First-principles data

According to r2SCAN and HSE06, PdSrF5 (C2/c) has a static relative permittivity of 5.5.
At the DFT (r2SCAN) level, In2ScBiO6 (R3) shows a static relative permittivity of 24.7.
At the hybrid DFT (HSE06) level, MoAl2O6 (P42/mnm) shows a static relative permittivity of 28.2.
According to DFT (r2SCAN), TbN (Fm-3m) has a static relative permittivity of 179.0.
At the DFT (PBEsol) level, AlGaCaS4 (P4/nbm) shows a static relative permittivity of 10.8.
According to DFT (PBEsol), RbGaHf2O6 (P4/mmm) has a static relative permittivity of 23.7.
According to r2SCAN and r2SCAN+rVV10, SmCsSiS4 (P212121) has a static relative permittivity of 8.9.
According to r2SCAN and r2SCAN+rVV10, InCl3 (C2/m) has a static relative permittivity of 5.9.
At the r2SCAN and r2SCAN+rVV10 level, Cs3SbS3 (P213) shows a static relative permittivity of 8.5.
At the r2SCAN+U and HSE06 level, CaMn2O4 (Pbcm) shows a static relative permittivity of 14.9.
At the r2SCAN and r2SCAN+rVV10 level, TlDyS2 (R-3m) shows a static relative permittivity of 21.9.
According to DFT (PBEsol), Rb2TeO2F4 (I4/m) (under uniaxial strain of -1.6% in the [001] direction) has a static relative permittivity of 5.6.
According to r2SCAN and r2SCAN+rVV10, Al5AuTe8 (P-42m) has a static relative permittivity of 10.5.
According to r2SCAN+rVV10, CaSnTe2 (Pm) has a static relative permittivity of 230.7.
According to r2SCAN and r2SCAN+rVV10, SnGeSe4 (P-42c) has a static relative permittivity of 10.6.
At the r2SCAN+D3(BJ)-ATM level, SnGeO4 (I41md) shows a static relative permittivity of 14.9.